* ordered MgSn0.5Si0.5As2 (I-4): r2SCAN and r2SCAN+rVV10 refractive index for light polarized perpendicular to the c axis 2.995, refractive index for light polarized along the c axis 3.100
* Al3Ba4Ge (Pmm2): r2SCAN 5d-projected local density of states at the Fermi level per eV per barium atom 0.30, 3p-projected local density of states at the Fermi level per eV per aluminum atom 0.31, 4s-projected local density of states at the Fermi level per eV per germanium atom 0.004, 4p-projected local density of states at the Fermi level per eV per germanium atom 0.11
* GaAu11Sr (C2/m): r2SCAN 4d-projected local density of states at the Fermi level per eV per strontium atom 0.28, 5d-projected local density of states at the Fermi level per eV per gold atom 0.072, 4s-projected local density of states at the Fermi level per eV per gallium atom 0.083, 4p-projected local density of states at the Fermi level per eV per gallium atom 0.40
* ZnTmCsTe3 (Cmcm), H_i center, at the defect's most favorable μ limit: r2SCAN+rVV10 with HSE06 band edges (remark: further charges may be stable) formation energy (EF = Eg/2) 1.93 eV
* Ba3Au2Al4 (C2/m): r2SCAN abs. cross section per particle volume (small sphere in water, 400–700 nm) 23 μm²/μm³, abs. cross section per particle volume (small sphere in water, 700–1350 nm) 7.1 μm²/μm³
* interface of InxGa1−xAs (x = 0.0625) with In0.4375Ga0.5625As0.25P0.75 (substrate: AlAs0.9375Sb0.0625(110)): HSE06 + spin-orbit coupling conduction band offset of In0.4375Ga0.5625As0.25P0.75 with respect to In0.0625Ga0.9375As 0.150 eV, valence band offset of In0.0625Ga0.9375As with respect to In0.4375Ga0.5625As0.25P0.75 0.329 eV, theoretical band gap Eg of In0.0625Ga0.9375As 1.118 eV, theoretical band gap Eg of In0.4375Ga0.5625As0.25P0.75 1.596 eV
* K3NiCO7P (Pmmn): r2SCAN+U number of electrons in occupied 3p states per P atom 1.1, occupied P 3p band centre relative to the VBM -4.82 eV, number of electrons in occupied 2p states per O atom 5.0, occupied O 2p band centre relative to the VBM -2.79 eV
* Ga2Pt7Sr3 (R-3m): r2SCAN Drude plasma energy ħΩ_p 3.26 eV, RMS Fermi velocity 4.71 ×10⁵ m/s, ρλ 22.8 ×10⁻¹⁶ Ω m², minimum unscreened plasma frequency 2.79 eV, largest principal value of ωp 4.03 eV, ρλ product along the best axis 15.9 ×10⁻¹⁶ Ω m²
* PtBaF (R-3m): HSE06 + spin-orbit coupling relaxation-time-normalized electrical conductivity of the undoped crystal parallel to the a axis at 600 K 0.011 ×10¹⁸ per Ω m s, relaxation-time-normalized electrical conductivity of the undoped crystal parallel to the a axis at 900 K 0.20 ×10¹⁸ per Ω m s, σc/τ (undoped, 600 K) 0.0044 ×10¹⁸ per Ω m s, σc/τ (undoped, 900 K) 0.078 ×10¹⁸ per Ω m s
* V3TiO9 (Cc): r2SCAN+U and HSE06 maximum longitudinal piezoelectric modulus e 0.32 C m⁻², longitudinal d_max 5.2 pC/N, maximum shear piezoelectric charge constant 10.5 pC/N, highest longitudinal piezoelectric coefficient g 21.7 mV m/N, highest thickness coupling coefficient k_t² 0.7 %, highest thickness-shear piezoelectric coupling K² 1.2 %
* C4H13GaN2 (P-1): r2SCAN + spin-orbit coupling spin splitting of the valence band 0.00 meV, spin-splitting parameter α of the valence band 0.00 eV Å, SOC-induced conduction-band spin splitting 0.00 meV, SOC-induced spin-splitting parameter α (conduction band) 0.00 eV Å
* 1:2 ordered perovskite Nb2MgBa3O9, H_i center, at the defect's most favorable μ limit: r2SCAN with HSE06 band edges (remark: further charges may be stable) formation energy E_f of the defect with charge +1 for a Fermi level at the top of the valence band -1.66 eV, formation energy E_f of the defect with charge 0 for a Fermi level at the top of the valence band 2.14 eV, formation energy E_f of the defect with charge -1 for a Fermi level at the top of the valence band 6.73 eV
* P4ON6 (Pnnm), V_O center: HSE06 (remark: further charges may be stable) charge-state transition level (0/2+) referenced to the VBM 1.22 eV, charge-state transition level (0/2+) under the CBM 4.80 eV, charge-state transition level (-/0) referenced to the VBM 4.16 eV, charge-state transition level (-/0) under the CBM 1.86 eV, charge-state transition level (2-/-) referenced to the VBM 4.33 eV, charge-state transition level (2-/-) under the CBM 1.69 eV
* monoclinic ZrO2 (P21/c), Nb_Zr-Y_Zr associate: r2SCAN energy of the lowest-lying structure found with net charge 0 and pair distance 4.56 Å, referenced to the closest pair 0.15 eV
* In3RhMgLa (Pmma): r2SCAN shear modulus of elasticity 39.8 GPa, tensile modulus 101 GPa, negative ratio of transverse to axial strain 0.27, ρ 7.40 g/cc, bulk modulus of elasticity 74.8 GPa, elastic anisotropy (universal index) 0.81
* LaEuRu4Si4 (P4/mmm): r2SCAN 5d-projected local density of states at the Fermi level per eV per lanthanum atom 0.52, 4f-projected local density of states at the Fermi level per eV per lanthanum atom 0.067, 5d-projected local density of states at the Fermi level per eV per europium atom 0.47, 4f-projected local density of states at the Fermi level per eV per europium atom 2.03, 4d-projected local density of states at the Fermi level per eV per ruthenium atom 0.51, 3p-projected local density of states at the Fermi level per eV per silicon atom 0.21